Calculated properties

DFT-r2SCAN predicts that Sn4Au4ZrHf2 [I-42m] has a me* in the ab plane of 1.0 m_e and a c-axis electron effective mass of 0.34 m_e.
DFT-r2SCAN gives Rh5TaZr6 [Immm] a free-carrier plasma energy without interband screening of 3.66 eV, a minimum Drude plasma frequency over polarization directions of 3.21 eV, a lowest plasmon energy ħω_pl of 11.90 eV, a plasmonic figure of merit −ε′/ε″ at 633 nm of 0.30, an αs (opaque sample) of 36 % and a daylight transmittance of a 10 nm film of 22 %.
DFT-PBEsol predicts that Al4Au2PtPdCa2 [Amm2] has an atomic volume of 19.3 Å3/atom.
r2SCAN+rVV10 predicts that the (010) facet of C22H4O2F8 [P-1] has a surface energy of 0.13 J/m2.
DFT-r2SCAN gives SrHg2F8 [I422] a net spin moment of 0.00 Bohr magnetons per atom.
DFT-r2SCAN predicts that Nb4Na2O11 [Cc] has an elastic constant C46 of -2.1 GPa.
DFT-HSE06 predicts that OsCrAcO6 [P312] has a max abs(m) in Cr atomic spheres of 2.38 Bohr magnetons, a max abs(m) in Os atomic spheres of 0.90 Bohr magnetons and a max abs(m) in O atomic spheres of 0.11 Bohr magnetons.
DFT-PBEsol predicts that Al2ZnCuDy [I4mm] has a bulk modulus B of 98 GPa.
DFT-r2SCAN predicts that IrRh2Zr [P4/mmm] has a bandgap calculated with spin–orbit coupling (SOC) of 0.00 eV.
DFT-r2SCAN predicts that VTiS3 [R-3] has an antiferromagnetic-to-paramagnetic transition temperature of 313 K, a magnetic transition temperature from mean-field theory (MFT) of 538 K, a Weiss temperature θW of -490 K, a magnon band width of 116 meV, a maximum spin-wave velocity of 41 km/s and a velocity of the slowest spin waves of 26 km/s.
DFT-r2SCAN gives IrCo14Fe [Amm2] a ħω_p of 4.83 eV, an rms band velocity at the Fermi level of 3.88 ×10⁵ m/s, a ρ0 × λ of 11.2 ×10⁻¹⁶ Ω m², a lowest free-carrier plasma energy of 4.78 eV, a maximum Drude plasma frequency of 4.89 eV and a ρλ product along the best axis of 10.6 ×10⁻¹⁶ Ω m².
DFT-r2SCAN predicts that ZrAl3-type InPd3 has a highest phonon frequency ω_max of 203 cm-1, a first moment of the normalized phonon density of states of 129 cm-1, a θD (from mean phonon frequency) of 248 K, a largest phonon band gap of 0 cm-1, a zero-point vibrational energy (ZPVE) of 24.1 meV/atom and a mass-specific isochoric heat capacity at 298 K of 0.222 kJ/(kg K).
r2SCAN shifted to the HSE06 gap predicts that VSc3Mg2S8 [R-3m] has a calculated absorption onset relative to the band gap of 0.17 eV, a photon energy at which the direct absorption coefficient reaches 10 μm⁻¹ of 3.46 eV, an absorption coefficient at 589 nm from direct transitions of 0.00 per μm and an ideal solar cell efficiency for a 0.5 μm thick absorber with direct absorption only of 15.0 %.
DFT-r2SCAN gives SrPdSi2 [Cmcm] a strontium 4d density of states at the Fermi energy per eV per strontium atom of 0.36, a palladium 4d density of states at the Fermi energy per eV per palladium atom of 0.26 and a silicon 3p density of states at the Fermi energy per eV per silicon atom of 0.40.
DFT-HSE06 gives Ga2BeO4 [Pnma] an atomic volume of 9.0 Å3/atom.
r2SCAN+rVV10 gives non-crystalline Sn0.42Ga0.38Zn0.2O1.61 (remark: a learned potential made the glass) a mass density ρm of 6.00 g/cc.
DFT-r2SCAN predicts that hexagonal elpasolite AlNaCs2F6 has a mean onsite force constant of the cesium atoms of 46 N/m, a mean onsite force constant of the sodium atoms of 60 N/m, a mean onsite force constant of the aluminum atoms of 375 N/m and a mean onsite force constant of the fluorine atoms of 112 N/m.
DFT-r2SCAN predicts that PdNi5Te8 [F-43m] has a mean Bader basin volume V_Bader of Ni of 13.3 Å^3, a mean Bader basin volume V_Bader of Pd of 23.2 Å^3 and a mean Bader basin volume V_Bader of Te of 27.9 Å^3.
DFT-HSE06 predicts that MnFeI6 [C2/m] has a max abs(m) in Mn atomic spheres of 4.37 Bohr magnetons, a max abs(m) in Fe atomic spheres of 3.94 Bohr magnetons and a max abs(m) in I atomic spheres of 0.18 Bohr magnetons.
DFT-r2SCAN predicts that PdZrHf4 [P4/mmm] has an atomic volume of 21.0 Å3/atom.
r2SCAN+U predicts that MnAg3F8 [C222] has a D(EF) of 0.48 per eV per atom.
DFT-r2SCAN gives HgAgLaSrO4 [P2/m] a bulk modulus B of 80 GPa.
DFT-HSE06 predicts that UBaSi2O8 [Cmcm] has a calculated Eg of 4.62 eV.
DFT-r2SCAN gives the (311) facet of HgNd2O4 [C2/m] (0.5 O (out of NdO) termination above a half layer of Hg, O, NdO0.5 (out of NdO) and NdO, from the bulk band edges) (remark: 4f levels left out) a surface ionization potential of 5.79 eV.